## Sr6FeCoC8 [P-1]
PET-OMat-S (machine-learned potential) results
volume of the unit cell (Z = 1): 293.1 Å³

## C3H6ClN3 [P21/c]
r2SCAN+rVV10 results
unit cell volume: 530.9 Å³
number of formula units Z: 4

## TaNiP [Pnma]
r2SCAN results
unit cell volume: 152.9 Å³
number of formula units Z: 4

## FePdO4 (iron palladium oxide) [Cmmm]
r2SCAN results
unit cell volume (Z = 2): 116.0 Å³

## NiSc2O5 (nickel scandium oxide) [C2/m]
r2SCAN+U results
cell volume (Z = 4): 360.3 Å³

## ilmenite-type MgGeO3 [R-3]
LDA results
unit cell volume (hexagonal axes): 286.0 Å³
number of atoms in the cell: 30

## MgSnS2 (magnesium tin sulfide) [P4/mmm]
PBEsol results
unit cell volume (4 atoms): 83.56 Å³

## Fe13Ge2 (iron germanide) [P-1]
r2SCAN results
cell volume V (Z = 1): 179.2 Å³
volume per atom: 11.95 Å³

## C32H26F10N2O4 [P-1]
r2SCAN+rVV10 results
volume of the conventional unit cell: 711.9 Å³
number of atoms in the cell: 74
volume per atom: 9.620 Å³

## intermetallic YCuAl [C2/m]
PBEsol results
unit cell volume: 225.5 Å³
number of atoms in the cell: 12

## Ti3PbC2 (titanium lead carbide) [P63/mmc]
r2SCAN results
conventional cell volume (Z = 2): 164.3 Å³

## PdTl2Cl6 [Fm-3m]
HSE06 results
conventional cell volume: 997.0 Å³
number of atoms in the cell: 36
volume per atom: 27.69 Å³